DFT results

compound  symmetry  case  method  remark  volume [Å³ per atom]
In2AlP2As  P3m1  +1% biaxial strain in the (0001) plane  r²SCAN  -  25.1
orthorhombic Ba5Sr6Ca  Immm, no. 71  -  r²SCAN  -  59.6
cubic Fe13Ge3  Pm-3m, no. 221  uniaxially strained by -1.5% along [111]  HSE  doubtful  12.6
orthorhombic TiGaSi  Cmcm, no. 63  -  SevenNet-0 (machine-learned potential)  -  15.2